formula, symmetry, case, theory, remark, formation energy [eV per atom], observed
LiMnCl3, C2/m, -, r2SCAN+U, -, -1.78, -
Gd2OsH6, Fm-3m, -, r2SCAN meta-GGA, -, -0.53, -
LaZnIn3, I4mm, -, r2SCAN meta-GGA, -, -0.47, -
CsCu2Sb, Fd-3m, -, HSEsol, -, 0.05, -
Rb2Te2S, Cc, -, r2SCAN meta-GGA, -, -0.90, -
Ti2Mo2AlC3 MAX phase, -, -, r2SCAN meta-GGA, -, -0.65, -
Heusler ZrCu2Al, -, -, PW91, -, -0.37, -
ZnSnP14, Pnma, -, r2SCAN meta-GGA, -, -0.09, -
ordered W0.5Mo0.5N, P-6m2, -, r2SCAN meta-GGA, -, -0.30, -
LaPtAs, I41md, -, r2SCAN+rVV10, -, -1.44, -
MgCdZnTe3, P3m1, -, PET-OMAD-S (machine-learned potential), -, -0.52, -
Mn2RhAl, I4/mmm, -, r2SCAN meta-GGA, -, -0.47, -
ordered W0.5Mo0.5S2, Pm, "sheet, 1 layer", PET-OMat-S (machine-learned potential), doubtful: it includes the strain energy of another functional's geometry, -0.86, -
scheelite-type sodium periodate, I41/a, -, r2SCAN+rVV10, -, -0.75, formation enthalpy -429.3 kJ/mol (298.15 K)
YVI6, R3, -, r2SCAN+rVV10, -, -1.14, -
LaCu2, P6/mmm, -, r2SCAN meta-GGA, -, -0.20, -
YPd3Be2, P6/mmm, -, r2SCAN meta-GGA, -, -0.70, -
OsVO4, I41md, -, r2SCAN meta-GGA, -, -1.86, -
Hg4ZrCl5, Cmmm, -, r2SCAN+D4, -, -1.17, -
ordered BiSI0.5Cl0.5, Pmm2, -, HSE06+D3, -, -0.54, -
magnesium scandium selenide, Imma, -, r2SCAN meta-GGA, -, -1.80, -
niobium dioxide bromide, Pnma, -, r2SCAN+rVV10, -, -2.37, -
ordered Hf0.25Zr0.25Ti0.5N, P4/mmm, -, TPSS, doubtful: it includes the strain energy of another functional's geometry, -1.78, -
Hf3TeSe5, Cm, -, r2SCAN+rVV10, -, -1.44, -